DFT results

HCrO₂ (Pnma, #62) was studied in r2SCAN (remark: other calculations of this phase find no net moment), where its total moment μ_tot equals 3.0 μB per formula unit.
Cu3Au-type CrPt₃ was studied in HSE06 (remark: in its own antiferromagnetic order), where its total moment μ_tot equals 0.00 μB per formula unit.
NiBe₇Sn₈As₁₆ (I4̄, #82) was studied in r2SCAN, where its total moment μ_tot equals 0.00 μB per formula unit.
Within r2SCAN+rVV10, TiO(C₂O₄) (Immm, #71) is found to have a total moment μ_tot of 0.00 μB per formula unit.
Ce₂In₄GaBi (I4/mmm, #139) was studied in r2SCAN, where its total moment μ_tot equals 0.00 μB per formula unit.
ZrCo₆Ga₆ (Immm, #71) was studied in r2SCAN, where its total moment μ_tot equals 0.00 μB per formula unit.
Ca₆Cr₂O (Fm3̄m, #225) was studied in HSE06 (remark: not the ground state), where its total moment μ_tot equals 9.78 μB per formula unit.
Mn₄Co₄SbAs₃ (P4̄3m, #215) was studied in r2SCAN, where its total moment μ_tot equals 12.04 μB per formula unit.
Within PBE, CeIr2 (Fd-3m) is found to have a total moment μ_tot of 0.00 μB per formula unit.
CuSi₂AsP₂ (Cc, #9) was studied in r2SCAN+rVV10, where its total moment μ_tot equals 0.00 μB per formula unit.
K₂MnGeSe₄ (I4̄2m, #121) was studied in r2SCAN+rVV10, where its total moment μ_tot equals 0.00 μB per formula unit.
AcPaO₄ (R3̄m, #166) was studied in r2SCAN+rVV10, where its total moment μ_tot equals 0.00 μB per formula unit.